LaH3 (space group Fm-3m) by r2SCAN → ΔHf -0.68 eV per atom
Ca2PbAlF9 (space group P-1) by r2SCAN shifted to the HSE06 gap + SOC → photon energy at which the direct absorption coefficient reaches 1 μm⁻¹ 6.72 eV, computed energy difference ΔE (absorption onset minus band gap) 0.00 eV, photon energy at which the direct absorption coefficient reaches 10 μm⁻¹ 6.72 eV, linear absorption coefficient (direct transitions, 589 nm) 0.00 per μm, η_max of an ideal 0.5 μm thick solar cell (direct transitions only) 0.0 %
La-Cu-Ga compound LaCu2Ga2 (space group I4/mmm) by r2SCAN → interband part of Im ε(ω) at a photon energy of 3 eV 9.7, interband part of Im ε(ω) at a photon energy of 5 eV 9.6
TmMoO4F (space group C2/m), interstitial O by HSE06 (remark: 4f levels left out) → E(2+/+) - E_VBM 0.51 eV, E_CBM - E(2+/+) 4.71 eV, E(+/0) - E_VBM 1.27 eV, E_CBM - E(+/0) 3.95 eV, E(0/2-) - E_VBM 3.21 eV, E_CBM - E(0/2-) 2.01 eV